MnInTaO6 in P42nm by r²SCAN+U → sizes of spin moments (with spin-orbit coupling, Mn) 2.63 μB
Ni3P2Se8 in P-3m1, at 600 K by r²SCAN+rVV10 → lattice thermal conductivity 0.90 W/(m K), isotopically pure lattice thermal conductivity 0.91 W/(m K), lattice thermal conductivity in 100 nm grains 0.74 W/(m K), lattice thermal diffusivity 0.53 mm²/s, isochoric heat capacity 1.71 MJ/(m³ K), heat capacity weighted anharmonic linewidth percent of frequency 3.6